DFT results

When Mn4Se2S3 (space group No. 12) is calculated with DFT (r2SCAN), the unit cell volume is 341.1 Å³, the number of formula units Z is 2 and the volume per atom is 18.95 Å³.
When FeAl6Si2 (space group No. 189) is calculated with DFT (r2SCAN), the unit cell volume is 136.5 Å³ and the number of formula units Z is 1.
We ran DFT (r2SCAN) on PtScTaO6 (space group No. 102) and found that its volume of the conventional unit cell is 208.3 Å³, its number of atoms in the cell is 18 and its volume per atom is 11.57 Å³.
When GaAlP2 (space group R3m) is calculated with DFT (PBEsol), the volume of the conventional unit cell (hexagonal axes) is 243.5 Å³, the number of atoms in the cell is 12 and the volume per atom is 20.29 Å³.